Calculated properties

According to DFT-r2SCAN, TaNbO5 (Cc) has a theoretical nonpolar reference bandgap of 2.67 eV.